{"formula": "Bi2MgO5", "sg": "P2_1/c", "xc": "r2SCAN", "electron effective mass m* [m_e]": 1.80}
{"formula": "Cu2CdSiSe2S2", "sg": "C2", "case": "n-type carriers", "xc": "HSE06 + spin-orbit coupling", "Seebeck coefficient at 600 K and a carrier concentration of 1e+18 cm⁻³ [μV/K]": -367, "Seebeck coefficient at 600 K and a carrier concentration of 1e+19 cm⁻³ [μV/K]": -182, "Seebeck coefficient at 600 K and a carrier concentration of 1e+20 cm⁻³ [μV/K]": -59}
{"formula": "NbWIr6", "sg": "P-6m2", "xc": "r2SCAN", "reflectance (λ = 450 nm) [%]": 60, "reflectance (λ = 550 nm) [%]": 57, "reflectance (λ = 633 nm) [%]": 56, "reflectance (λ = 650 nm) [%]": 57}
{"formula": "Ni8Li3ZnGe4", "sg": "I4/mmm", "xc": "MACE-MPA-0 (machine-learned potential)", "E_form [eV atom⁻¹]": -0.20}
{"formula": "Ag3Au2Br8", "sg": "P-1", "xc": "r²SCAN+rVV10", "electronic density of states N(EF) with SO coupling [per eV per atom]": 0.28}
{"formula": "Rb3Mo2Cl9", "sg": "P6_3/mmc", "xc": "r²SCAN+U+rVV10 and HSE06", "εs": 6.0}
{"formula": "Hf2ON2", "sg": "I4/mmm", "case": "C on O's site", "xc": "r²SCAN with HSE06 band edges", "FWHM at 300 K of the luminescence from hole capture by a centre of charge -1 [eV]": 0.46}
{"formula": "W11MoO36", "sg": "P1", "xc": "r²SCAN+rVV10", "E_form [eV atom⁻¹]": -2.31}
{"formula": "YPS", "sg": "Pnma", "case": "n-type carriers", "xc": "r²SCAN + spin-orbit coupling", "remark": "The undoped crystal's own electrons and holes change the coefficient by 10 μV/K or more up to 10¹⁸ per cm³ at 600 K and up to 10¹⁹ at 900 K, and the second set's often at heavier doping and lower temperature too. Those values hang on the gap, and on giving electrons and holes the same relaxation time. r2SCAN usually makes a gap too narrow. HSE06 gives these bands a gap of 0.89 eV", "maximum power factor per unit relaxation time (PF/τ) for Seebeck magnitudes ≥ 100 μV/K at 900 K [×10¹⁰ W/(m K² s)]": 31}
{"formula": "Sc2S2Te", "sg": "Immm", "case": "(001) biaxial strain, ε∥ = +3%, ε⊥ = 0", "xc": "r2SCAN", "calculated minimum direct energy gap [eV]": 1.670}
{"formula": "orthorhombic palladium diselenide (001)/orthorhombic lanthanum yttrium oxide (100) heterointerface", "xc": "r²SCAN+rVV10 with HSE06 band edges", "valence band step from the substrate to the film [eV]": 2.08}
{"formula": "Pd2Ni4ZnCd5", "sg": "I4/mmm", "case": "pressurized to 1.5 GPa", "xc": "HSE06", "N(E) within ~0.4 eV of EF [states/eV per atom]": 0.276}
{"formula": "Y2Si2O7", "sg": "P2_1/m", "xc": "r2SCAN", "εs": 9.3}
{"formula": "ZnBeS2", "sg": "Pmc21", "xc": "HSE06", "calculated band gap [eV]": 4.35}
{"formula": "Cs2SCl6", "sg": "Fm-3m", "xc": "AK13", "average electronic part of the relative permittivity": 2.985, "n_avg (long-wavelength limit, mean over directions)": 1.728, "birefringence Δn (ne − no)": 0.000}
{"formula": "K3NaN4Cl2", "sg": "Cm", "xc": "r2SCAN", "average distance from K to its 8 nearest neighbors [Å]": 2.981, "average distance from Na to its 8 nearest neighbors [Å]": 2.824}
{"formula": "Pd6Al5", "sg": "Immm", "xc": "r2SCAN", "G-modulus [GPa]": 42.2, "Young's modulus E [GPa]": 116, "lateral contraction ratio ν": 0.37, "crystal density [g/cm³]": 7.88, "bulk modulus under hydrostatic loading [GPa]": 152, "universal anisotropy index (5G_V/GR + KV/KR − 6)": 2.4}
{"formula": "bilayer with WTeSe on top of tungsten disulfide", "xc": "r²SCAN+rVV10", "interlayer binding energy [meV Å⁻²]": 17.75, "d_interlayer [Å]": 3.474, "interface dipole (ID) [eV]": -0.008}
{"formula": "YPO4·2H2O", "sg": "C2/c", "xc": "r²SCAN+rVV10", "rms displacement u_rms of P along [100] at T = 298 K [Å]": 0.064, "b-axis RMS displacement of P at 298 K [Å]": 0.078, "root-mean-square displacement of phosphorus along the c axis at 298 K [Å]": 0.074, "rms displacement u_rms of O along [100] at T = 298 K [Å]": 0.105, "b-axis RMS displacement of O at 298 K [Å]": 0.104, "root-mean-square displacement of oxygen along the c axis at 298 K [Å]": 0.103}
{"formula": "ZrV3C4", "sg": "Pm-3m", "xc": "HSE06", "atomic volume [Å³/atom]": 9.8}
{"formula": "AgZn2GaTe4", "sg": "I-42m", "xc": "r²SCAN+rVV10 and r²SCAN", "longitudinal e_max [C/m²]": 0.04, "piezoelectric coefficient d33 maximized over crystal orientation [pC/N]": 0.7, "highest shear-mode piezoelectric charge coefficient [pC/N]": 2.5, "abs(dh) [pC/N]": 0.0, "highest longitudinal piezoelectric coefficient g [mV m/N]": 7.5, "largest squared thickness coupling factor [%]": 0.0}
{"formula": "RbAg3Au2", "sg": "Cmcm", "xc": "r2SCAN", "room-temperature resistivity [μΩ·cm]": 14.4}
{"formula": "Gd2GeCl2", "sg": "P-3m1", "xc": "r²SCAN+rVV10", "vibrational Helmholtz free energy at 50 K [meV atom⁻¹]": 25, "vibrational Helmholtz free energy at 100 K [meV atom⁻¹]": 20, "vibrational Helmholtz free energy at 200 K [meV atom⁻¹]": -2, "vibrational Helmholtz free energy at 298 K [meV atom⁻¹]": -36, "vibrational Helmholtz free energy at 600 K [meV atom⁻¹]": -183, "vibrational Helmholtz free energy at 1000 K [meV atom⁻¹]": -438}
{"formula": "SrVMoO6", "sg": "P1", "xc": "r²SCAN+U and HSE06", "high-frequency dielectric constant": 4.14, "ionic dielectric constant": 14.8, "RI": 2.03, "birefringence δ": 0.419, "normal-incidence reflectance below the band gap": 0.116, "clamped-ion polarisability [Å³ per formula unit]": 14.9}
{"formula": "monoclinic ZrO2", "case": "Ga-Ti pair (Ga_Zr–Ti_Zr)", "xc": "r2SCAN", "remark": "the host may rearrange around Ga_Zr–Ti_Zr(+1); a level of Ga_Zr–Ti_Zr may be missing", "E(+/0) - E_VBM [eV]": -0.09}
{"formula": "Ba4YbRu3O12", "sg": "Cm", "case": "at 300 K", "xc": "r2SCAN", "κ_lat [W/(m K)]": 2.1, "lattice thermal conductivity without isotope scattering [W/(m K)]": 2.1, "lattice thermal conductivity at a grain size of 100 nm [W/(m K)]": 1.7, "phonon thermal diffusivity Dph [mm²/s]": 0.87, "volumetric heat capacity at constant volume [MJ/(m³ K)]": 2.37, "mode-heat-capacity-weighted average anharmonic linewidth as a percentage of frequency": 2.3}
{"formula": "Ba3SrGe2", "sg": "Ibam", "case": "n-type carriers", "xc": "r²SCAN + spin-orbit coupling", "remark": "The undoped crystal's own electrons and holes change the coefficient by 10 μV/K or more up to 10¹⁸ per cm³ at 300 K, up to 10¹⁹ at 600 K and up to 10²⁰ at 900 K, and the second set's often at heavier doping and lower temperature too. Those values hang on the gap, and on giving electrons and holes the same relaxation time. r2SCAN usually makes a gap too narrow. HSE06 gives these bands a gap of 0.24 eV", "Seebeck coefficient at 900 K and a carrier concentration of 1e+18 cm⁻³ [μV/K]": -21, "Seebeck coefficient at 900 K and a carrier concentration of 1e+19 cm⁻³ [μV/K]": -56, "Seebeck coefficient at 900 K and a carrier concentration of 1e+20 cm⁻³ [μV/K]": -132, "Seebeck coefficient at 900 K and a carrier concentration of 1e+21 cm⁻³ [μV/K]": -96}
{"formula": "silica (101) (P4_12_12) on hexagonal molybdenum diselenide (0001)", "xc": "r²SCAN+rVV10", "interfacial work of separation [J m-2]": 0.34, "minimum interfacial distance [Å]": 2.60, "dipole-induced potential shift at the interface [eV]": 1.95}
{"formula": "V3RhN", "sg": "Pm-3m", "xc": "r2SCAN", "net spin moment [Bohr magnetons per atom]": 0.00}
{"formula": "Ba3Bi2Sb4", "sg": "C2/m", "xc": "r²SCAN+rVV10", "electronic density of states N(EF) with SO coupling [per eV per atom]": 0.18}
{"formula": "La2P4O13", "sg": "C2/c", "xc": "r2SCAN", "vibrational Helmholtz free energy at 50 K [meV atom⁻¹]": 92, "vibrational Helmholtz free energy at 100 K [meV atom⁻¹]": 91, "vibrational Helmholtz free energy at 200 K [meV atom⁻¹]": 82, "vibrational Helmholtz free energy at 298 K [meV atom⁻¹]": 67, "vibrational Helmholtz free energy at 600 K [meV atom⁻¹]": -10, "vibrational Helmholtz free energy at 1000 K [meV atom⁻¹]": -163}
{"formula": "Hf0.9Sr0.1O1.16N0.5 on top of gallium nitride", "xc": "r²SCAN with hybrid band edges", "remark": "a learned potential made the glass; this method failed a lab check: barrier for electrons", "conduction band step from the semiconductor to the insulator [eV]": 1.289}